Calculated properties

rev-vdW-DF2 predicts that Fe3Ni in P2/m has a unit-cell volume of 45.02 Å³, a number of formula units Z of 1 and a volume per atom of 11.26 Å³. r2SCAN+rVV10 predicts that MgBeCl4 in I-4 has a unit-cell volume (Z = 2) of 281.8 Å³. r2SCAN+rVV10 predicts that Fr2KSb in F-43m has a unit-cell volume of 733.3 Å³ and a number of formula units Z of 4. HSE06 gives YbPt in Pm-3m a unit-cell volume (Z = 1) of 42.45 Å³ and a volume per atom of 21.23 Å³. r2SCAN predicts that Ti2PdAu2 in C2/m has a unit-cell volume (20 atoms) of 328.4 Å³. SevenNet-0 (machine-learned potential) gives NdNiPdAl3 in P63/mmc a unit-cell volume of 210.4 Å³ and a number of atoms in the cell of 12. PBE+D3(BJ) predicts that TaWS4 in P-6m2 has a unit-cell volume of 108.6 Å³, a number of atoms in the cell of 6 and a volume per atom of 18.09 Å³. r2SCAN predicts that CuPSe in C2221 has a unit-cell volume (24 atoms) of 462.0 Å³ and a volume per atom of 19.25 Å³.